Computed values

compound	space group	method	remark	result
rock-salt PbS	-	rev-vdW-DF2	-	unit cell volume 212.1 Å³; number of atoms in the cell 8; volume per atom 26.52 Å³
In8NP7	P-4m2	r²SCAN+D4	-	unit cell volume 384.1 Å³; number of atoms in the cell 16
monoclinic BiSbSeTe2	Cm, monoclinic	PET-OMat-S (machine-learned potential)	-	unit cell volume 690.8 Å³; number of atoms in the cell 20
tetragonal YbPd2Si2	I4/mmm, tetragonal	HSE06	-	unit cell volume 173.2 Å³; number of atoms in the cell 10; volume per atom 17.32 Å³
rhombohedral KCrS2	R-3m, rhombohedral	r²SCAN	-	unit cell volume (hexagonal axes, Z = 3) 245.0 Å³; volume per atom 20.42 Å³
monoclinic CoAg3Au2Sn8	Pm, monoclinic	GGA-PBEsol	-	unit cell volume (14 atoms) 312.1 Å³; volume per atom 22.29 Å³
hexagonal TaCu	P6_3/mmc, hexagonal	revPBE	-	unit cell volume 67.12 Å³; number of formula units Z 2
monoclinic Sn2Hg2STe2Se	Pm, monoclinic	vdW-DF2	doubtful: it relaxed to a cell whose proportions differ from the given one's by over 8%	unit cell volume 266.0 Å³; number of formula units Z 1